Computed values

Zr$_3$ON$_3$Br (No. 63) by r²SCAN+rVV10 => unit cell volume 483.5 Å³, number of formula units Z 4
Sn2CGe (R3m) by WC => cell volume (hexagonal axes) 270.2 Å³, number of formula units Z 3, volume per atom 22.52 Å³
LaLu$_3$N$_2$Se$_2$F$_2$ (No. 8) by PBEsol => volume of the conventional unit cell (Z = 2) 369.2 Å³, volume per atom 18.46 Å³
thallium fluoride (TlF) (No. 194) by rev-vdW-DF2 => volume of the conventional unit cell (Z = 2) 104.3 Å³
Ga$_2$AlN$_2$P (No. 156) by PET-MAD-S 1.6 (machine-learned potential) => unit cell volume (Z = 1) 81.95 Å³, volume per atom 13.66 Å³
BaCa2F6 (C2/m) by PBE+D3(BJ) => cell volume (Z = 2) 284.0 Å³, volume per atom 15.78 Å³
Na$_3$Ba$_2$B$_6$O$_{12}$F (No. 176) by r²SCAN => cell volume V (48 atoms) 591.8 Å³
Rb5AgO2Se (P4/mmm) by r²SCAN-L => cell volume 291.1 Å³, number of atoms in the cell 9, volume per atom 32.34 Å³
Zr$_2$AlN (No. 63) by r²SCAN => conventional cell volume (Z = 4) 254.2 Å³, volume per atom 15.89 Å³
Ta$_4$Nb$_8$O$_{28}$BrF$_3$ (No. 65) by HSE06 => conventional cell volume 1078 Å³, number of formula units Z 2, volume per atom 12.25 Å³
Ba2CuTeO6 (C2/m) by r²SCAN => unit cell volume (Z = 4) 568.4 Å³
Co$_8$PtIr (No. 156) by PBEsol => volume of the conventional unit cell (Z = 1) 115.0 Å³, volume per atom 11.50 Å³